Computed values

formula & symmetry & functional & remark & result \\
\hline
trigonal titanium disulfide & P-3m1, #164 & optB88-vdW & - & unit-cell volume (Z = 1) 58.81 Å³; volume per atom 19.60 Å³ \\
orthorhombic AmV2O5 & Pmmn, #59 & r2SCAN+U & - & unit-cell volume (Z = 2) 208.2 Å³ \\
cubic cadmium oxide & Fm-3m, #225 & DFT (LDA) & - & unit-cell volume (Z = 4) 100.9 Å³ \\
rhombohedral K3AuC4N4 & R3c, #161 & hybrid DFT (HSE06) & doubtful: the cell isn't fully relaxed & unit-cell volume (hexagonal axes, 72 atoms) 1519 Å³ \\
rhombohedral CaYCuAs2 & R3m, #160 & DFT (r2SCAN) & - & unit-cell volume (hexagonal axes, Z = 6) 656.1 Å³; volume per atom 21.87 Å³ \\
CeMn2Hf2O8 & C2/m & hybrid DFT (HSE06) & - & unit-cell volume 349.4 Å³; number of formula units Z 2 \\
tetragonal CuIn & P4/mmm, #123 & DFT-PBE & - & unit-cell volume 35.51 Å³; number of atoms in the cell 2 \\
MnCoP & F-43m & DFT-PBE & - & unit-cell volume 146.0 Å³; number of atoms in the cell 12 \\